## amorphous SiKPOx (Si:K:P = 55:30:15)
r2SCAN+rVV10 results
remark: a learned potential made the glass; this method failed its lab check; its conductivities tend to be low
k_AF (T = 600 K): 0.690 W/(m·K)

## amorphous aluminum silicon oxide (Si/(Al+Si) = 0.18)
r2SCAN+rVV10 results
remark: a learned potential made the glass; this method failed its lab check; its conductivities tend to be low
k_AF (T = 600 K): 1.71 W/(m·K)

## amorphous Hf40Ta23Te37 oxide
r2SCAN+rVV10 results
remark: a learned potential made the glass; this method failed its lab check; its conductivities tend to be low
k_AF (T = 600 K): 0.718 W/(m·K)

## amorphous HfAlOx (Hf:Al = 57:43)
r2SCAN+rVV10 results
remark: a learned potential made the glass; this method failed its lab check; its conductivities tend to be low
k_AF (T = 100 K): 0.372 W/(m·K)
k_AF (T = 150 K): 0.547 W/(m·K)
k_AF (T = 200 K): 0.690 W/(m·K)
k_AF (T = 250 K): 0.799 W/(m·K)
k_AF (T = 400 K): 0.984 W/(m·K)
k_AF (T = 500 K): 1.04 W/(m·K)

## amorphous Si-Ca-O-N (cation ratio Si:Ca = 76:24, N/(N+O) = 0.52)
r2SCAN+rVV10 results
remark: a learned potential made the glass; this method failed its lab check; its conductivities tend to be low
k_AF (T = 100 K): 0.448 W/(m·K)
k_AF (T = 150 K): 0.664 W/(m·K)
k_AF (T = 200 K): 0.820 W/(m·K)
k_AF (T = 250 K): 0.934 W/(m·K)
k_AF (T = 400 K): 1.13 W/(m·K)
k_AF (T = 500 K): 1.20 W/(m·K)

## amorphous SnInGaAlOx (Sn:In:Ga:Al = 57:20:14:9)
r2SCAN+rVV10 results
remark: a learned potential made the glass; this method failed its lab check; its conductivities tend to be low
k_AF (T = 100 K): 0.423 W/(m·K)
k_AF (T = 150 K): 0.573 W/(m·K)
k_AF (T = 200 K): 0.679 W/(m·K)
k_AF (T = 250 K): 0.755 W/(m·K)
k_AF (T = 400 K): 0.874 W/(m·K)
k_AF (T = 500 K): 0.911 W/(m·K)

## amorphous In80Hf20 oxide
r2SCAN+rVV10 results
remark: a learned potential made the glass; this method failed its lab check; its conductivities tend to be low
k_AF (T = 600 K): 0.887 W/(m·K)

## amorphous Ge24Se50Te26
r2SCAN+rVV10 results
remark: a learned potential made the glass; this method failed its lab check; its conductivities tend to be low
k_AF (T = 600 K): 0.127 W/(m·K)